DFT results

## O5 Ti1 W1 (No. 14)
r2SCAN+U results
volume: 11.2 Å³ per atom

## Ag3 Al2 Y1 (No. 65)
r2SCAN meta-GGA results
elastic constant (C11): 174 GPa
elastic constant (C12): 60.4 GPa
elastic constant (C13): 52.0 GPa
elastic constant (C22): 159 GPa
elastic constant (C23): 69.7 GPa
elastic constant (C33): 197 GPa

## Cs2TcF7 (C2/c)
r2SCAN meta-GGA results
nearest neighbours (Tc–F): 1.92 Å
nearest neighbours (Cs–F): 2.90 Å

## Ag1 Cu1 Ge1 Se3 (No. 9)
r2SCAN + spin-orbit coupling results
remark: The undoped crystal's own electrons and holes change the coefficient by 10 μV/K or more up to 10¹⁹ per cm³ at 300 K, up to 10²⁰ at 600 K and up to 10²⁰ at 900 K, and the second set's often at heavier doping and lower temperature too. Those values, of which some even have their sign reversed, hang on the gap, and on giving electrons and holes the same relaxation time. r2SCAN usually makes a gap too narrow. HSE06 gives these bands a gap of 0.41 eV
undoped conductivity over relaxation time (300 K): 0.42 ×10¹⁸ per Ω m s
undoped conductivity over relaxation time (600 K): 1.7 ×10¹⁸ per Ω m s
undoped conductivity over relaxation time (900 K): 3.7 ×10¹⁸ per Ω m s

## Si1 Te4 Zn2 (No. 121), at a temperature of 600 K
r2SCAN+rVV10 results
cubic forces at classical thermal displacements percent of harmonic: 27
four phonon percent of heat carrying phonons scattering: 17
tunnelling percent of conductivity: 4

## O3 Sr1 Zr1 (No. 161)
DD-RSH-CAM results
computed smallest direct gap: 6.659 eV

## O1 P2 Ti6 (No. 12)
r2SCAN meta-GGA results
field gradient Vzz (P): 1.98 ×10²¹ V/m²
field gradient's asymmetry (P): 0.36
field gradient Vzz (O): 2.71 ×10²¹ V/m²
field gradient's asymmetry (O): 0.36
quadrupole coupling size (O): 1.68 MHz
highest NQR line (O): 0.491 MHz

## Cr2 Hf2 O16 Re1 V1 (No. 2)
r2SCAN+rVV10 results
computed band gap: 2.18 eV

## Al3 Pd5 (No. 55)
r2SCAN meta-GGA results
rms displacement along one axis at 0 K (Pd): 0.037 Å
rms displacement along one axis at 0 K (Al): 0.053 Å

## Ac2 Cs3 La1 S6 (No. 12)
r2SCAN+rVV10 results
energy above hull: 3 meV/atom
cohesive energy: 4.92 eV/atom
density: 4.84 g/cm³
formation energy with spin-orbit coupling: -2.189 eV/atom

## Ge1 Pr5 Si2 (No. 140)
r2SCAN meta-GGA results
volume: 27.6 Å³ per atom

## Ge2 Ir1 (No. 58)
r2SCAN meta-GGA results
lattice constant a: 5.868 Å
lattice constant b: 6.038 Å
lattice constant c: 2.902 Å
density: 10.90 g/cm³
mean distance to the nearest neighbour: 2.493 Å

## (001)-oriented Li2 O2 surface (No. 12), terminated by Li over O, from the bulk band edges
r2SCAN meta-GGA results
surface ionization energy: 4.42 eV

## B3 Cr4 Re1 (No. 140)
r2SCAN meta-GGA results
magnetic moment: 0.00 μB per atom

## Lu2 O5 Si1 (No. 14), Zr at the Lu position (Zr_Lu), site multiplicity 4, Wyckoff letter e, coordinates 0.36 0.14 0.01
r2SCAN with HSE06 band edges results
zero phonon line (hole capture at charge 0): 5.08 eV
relaxation energy (hole capture at charge 0): 1.08 eV
mean phonon energy (hole capture at charge 0): 71 meV
lower bound on the Huang Rhys factor (hole capture at charge 0): 15.2
classical barrier to nonradiative capture (hole capture at charge 0): 3.69 eV
emission peak if radiative (hole capture at charge 0): 4.00 eV

## Ga3 Ni1 Rh4 (No. 47)
r2SCAN meta-GGA results
volume: 13.2 Å³ per atom